DFT results

1. TiGe₃ [I4/mmm, #139], lattice parameters set to TiGa₃ values: GGA-PBEsol ρλ figure of merit for basal-plane transport 8.906 10⁻¹⁶ Ω m², out-of-plane (c-axis) ρλ product 10.04 10⁻¹⁶ Ω m²
2. rutile tin(IV) oxide, temperature: 300: Boltzmann equation in r²SCAN κl,avg (300 K, phonon BTE, r2SCAN) 46.11 W/(m K) [measured: thermal conductivity 30.3 W/(m K) (ceramic, 311 K, 98% SnO2, bulk density 6.62 g/cm3)]